Calculated properties

LiNbO3-type MgTiO3 in R3c, temperature: 300
functional: Boltzmann equation in PBEsol
mean lattice thermal conductivity at 300 K by the Boltzmann equation in PBEsol: 11.24 W/(m K)
observed: MgTiO3 (R-3): thermal conductivity 6.7 W/(m K) (ceramic, 298 K, 1.7% porosity)